Computed values

hexagonal Ta4VN5 in P-6m2 by DFT-PBEsol => cell volume V (Z = 1) 102.2 Å³, volume per atom 10.22 Å³